{"formula": "MgPt2In", "sg": "P4/mmm, tetragonal", "xc": "OFR2", "volume of the unit cell (4 atoms) [Å³]": 65.09}
{"formula": "HfSiO4", "sg": "I41/amd", "xc": "DFT-r2SCAN", "cell volume (24 atoms) [Å³]": 258.7}
{"formula": "V2CrCo", "sg": "P4/mmm, tetragonal", "xc": "PET-OMat-S (machine-learned potential)", "unit cell volume [Å³]": 48.50, "number of formula units Z": 1}
{"formula": "BaCa2InO4F", "sg": "I4/mcm", "xc": "DFT-r2SCAN", "cell volume V [Å³]": 531.0, "number of formula units Z": 4, "volume per atom [Å³]": 14.75}
{"formula": "CuAg2SnTe4", "sg": "I-42m", "xc": "DFT-r2SCAN", "unit-cell volume [Å³]": 494.2, "number of formula units Z": 2}
{"formula": "ThZnSi2", "sg": "P-3m1, trigonal", "xc": "DFT-r2SCAN", "unit cell volume [Å³]": 163.3, "number of formula units Z": 2}
{"formula": "Na2NbSbO6", "sg": "P21/c, monoclinic", "xc": "DFT-r2SCAN", "volume of the unit cell [Å³]": 231.0, "number of atoms in the cell": 20}
{"formula": "Ba3SrHf2SeS7", "sg": "P1, triclinic", "xc": "DFT-r2SCAN", "cell volume V [Å³]": 432.9, "number of formula units Z": 1, "volume per atom [Å³]": 30.92}